{"formula": "V3O5F", "sg": "Amm2, no. 38", "xc": "r2SCAN+U", "electron effective mass [m_e]": 2.20}
{"formula": "HfAg4Te3S", "sg": "Cm, no. 8", "xc": "r2SCAN+rVV10+SOC", "electron effective mass [m_e]": 0.39}
{"formula": "sodium uranate(V) (NaUO3)", "sg": "Pm-3m, no. 221", "xc": "r2SCAN", "electron effective mass [m_e]": 1.30}
{"formula": "Ca3NaSbO6", "sg": "R-3c, no. 167", "xc": "r2SCAN", "electron effective mass [m_e]": 0.45}
{"formula": "C5H11NO5", "sg": "Cc, no. 9", "xc": "r2SCAN+rVV10", "electron effective mass [m_e]": 7.60}
{"formula": "In2GeSe4", "sg": "C2/m, no. 12", "xc": "r2SCAN+rVV10", "electron effective mass [m_e]": 0.22}
{"formula": "OsRb2O2F4", "sg": "C2/m, no. 12", "xc": "r2SCAN+D3(BJ)-ATM", "electron effective mass [m_e]": 4.51}
{"formula": "CaCd2ZnS4", "sg": "R3m", "xc": "PBEsol", "electron effective mass [m_e]": 0.16}
{"formula": "GaAlSSe2", "sg": "R3m, no. 160", "xc": "OFR2", "remark": "doubtful", "electron effective mass [m_e]": 0.18}
{"formula": "Na4SiGeO6", "sg": "Cm, no. 8", "case": "periodic 1/1 multilayer", "xc": "HSE06", "electron effective mass [m_e]": 0.46}
{"formula": "Al3In2P4Sb", "sg": "Imm2, no. 44", "xc": "r2SCAN", "remark": "doubtful", "electron effective mass [m_e]": 0.35}
{"formula": "AlLiRb2H6", "sg": "P-3m1, no. 164", "xc": "r2SCAN", "electron effective mass [m_e]": 0.46}
{"formula": "X2-scandium oxyorthosilicate", "xc": "r2SCAN", "electron effective mass [m_e]": 3.90}
{"formula": "platinum tribromide (PtBr3)", "sg": "R-3, no. 148", "xc": "r2SCAN+rVV10", "electron effective mass [m_e]": 3.30}
{"formula": "CdNaP", "sg": "P4/nmm, no. 129", "xc": "r2SCAN", "electron effective mass [m_e]": 0.10}
{"formula": "vanadium tetraphosphide (VP4)", "sg": "C2/c, no. 15", "xc": "r2SCAN", "electron effective mass [m_e]": 0.94}